Within DFT-r2SCAN, La2ScInO (P4/mmm) is found to have an avg. Bader vol. (La) of 25.1 Å3, an avg. Bader vol. (Sc) of 16.6 Å3, an avg. Bader vol. (In) of 39.1 Å3 and an avg. Bader vol. (O) of 13.0 Å3.
Within DFT-r2SCAN, Zr4AlSnN2 (P-6m2) is found to have a V<sub>zz</sub>(Al) of -4.95 ×10²¹ V/m², an EFG asymmetry parameter η at the Al site of 0.00, a magnitude of the Al quadrupole coupling constant of 17.5 MHz, a highest nuclear quadrupole resonance frequency of aluminum of 5.26 MHz, a V<sub>zz</sub>(Sn) of -27.9 ×10²¹ V/m² and an EFG asymmetry parameter η at the Sn site of 0.00.
Within r2SCAN+rVV10, a film of CuRhO<sub>2</sub>(10-14) (R-3m) on SnO<sub>2</sub>(110) (P4<sub>2</sub>/mnm) is found to have a shortest interfacial contact distance of 1.85 angstrom.
cesium tetrafluoroarsenate(III) (P2<sub>1</sub>, No. 4) was studied in DFT-r2SCAN, where its V<sub>zz</sub>(Cs) equals -1.85 ×10²¹ V/m², its EFG asymmetry parameter η at the Cs site equals 0.59, its magnitude of the Cs quadrupole coupling constant equals 0.153 MHz, its highest nuclear quadrupole resonance frequency of cesium equals 0.032 MHz, its V<sub>zz</sub>(As) equals -23.5 ×10²¹ V/m² and its EFG asymmetry parameter η at the As site equals 0.22.
A P dopant on a Se site in Na<sub>3</sub>SiSe<sub>4</sub> (P2<sub>1</sub>/c, No. 14) (4e (0.48, 0.15, 0.22)) was studied in r2SCAN+rVV10 with HSE06 band edges, where its E(0/+) - E<sub>VBM</sub> equals 0.48 eV, its E<sub>CBM</sub> - E(0/+) equals 2.26 eV, its E(−/0) - E<sub>VBM</sub> equals 1.52 eV and its E<sub>CBM</sub> - E(−/0) equals 1.22 eV.
SrCaZnAs<sub>2</sub> (Cmc2<sub>1</sub>, No. 36) was studied in r2SCAN+rVV10, where its m<sub>e</sub>* (DOS) equals 0.47 m_e, its conduction-band effective DOS at 300 K equals 8e+18 per cm³, its energy offset of the second conduction band from the first equals 0.76 eV, its effective mass of a hole (m*<sub>h</sub>) equals 0.51 m_e, its m<sub>h</sub>* (DOS) equals 0.94 m_e and its effective valence band density of states (300 K) equals 2.3e+19 per cm³.
C<sub>16</sub>H<sub>16</sub>BrNO<sub>2</sub> (P-1, No. 2) was studied in r2SCAN+rVV10, where its distance to the convex hull equals 252 meV/atom, its cohesive energy equals 4.89 eV atom⁻¹ and its ρ equals 1.72 g/cm3.
PbCdTeO<sub>6</sub> (C2, No. 5) was studied in DFT-HSE06, where its theoretical bandgap energy equals 1.2 eV.